formula & symmetry & system & method & maximum first-shell bond length around cobalt [Å] & ΔV/V [%] \\
\hline
Co$_6$HfTaTiSi$_6$ & Fmm2 & at 5 GPa & r2SCAN & 2.199 & -2.228 \\